Computed values

Within r²SCAN, Bi2Pd(SeO3)4 in P21/c is found to have a C44 of 36.6 GPa, a C55 of 20.3 GPa, a C66 of 21.2 GPa, a C15 of -9.6 GPa, a C25 of 3.7 GPa and a C35 of 6.7 GPa.